First-principles data

With r²SCAN+rVV10, we obtain for InGeSb [P3m1, No. 156] a calculated band-gap energy of 0.00 eV.